Computed values

Formula, Space group, System, Theory, Volume per atom [Å³/atom]
Mo2STe3, P-3m1, -2% biaxial strain in the (0001) plane, BEEF-vdW, 24.1
MnFeCo2, Fm-3m, -, DFT-r2SCAN, 11.5
Hg3GeSe4, C2, -, DFT (LDA), 24.0
InMnCu2S4, I-42m, -, DFT-r2SCAN, 20.1
Nb2Ti, P-3m1, -, r²SCAN+rVV10, 17.6
La5RuGa2, Pbam, -, DFT-r2SCAN, 29.4
Bi2O2S, P-3m1, "(0001) biaxial strain, ε = +1%", DFT-PBEsol, 18.4
VGe2, I4/mmm, -, DFT-PBEsol, 14.3
WVNb, Imma, -, DFT-r2SCAN, 16.2
In3Ni2La2, C2/m, -, DFT-r2SCAN, 22.5
Rb2RhI6O18, R-3, -, DFT-r2SCAN, 16.0
Zr5C4O, R-3m, -, DFT-r2SCAN, 12.9